With r2SCAN, harmonic, we obtain for hexagonal B4TiZr in P6/mmm, #191 a first phonon band gap edge ratio from r2SCAN (upper/lower, 1 when there is no gap) of 1.26, a zero-point energy (r2SCAN) of 96.4 meV atom⁻¹ and a r2SCAN vibrational entropy at 298 K of 63.6 J/(mol K). Calculations on orthorhombic BeNa2Si3 in Pmma, #51 with a learned potential, harmonic, on a structure that the potential relaxed and DFT didn't yield a first phononic band gap edge ratio from a machine-learned interatomic potential (upper/lower, 1 when there is no gap) of 1.1, a zero-point energy from a machine-learned potential of 48.2 meV atom⁻¹ and a vibrational contribution to the entropy at T = 298 K (ML potential) of 159.6 J/(mol K).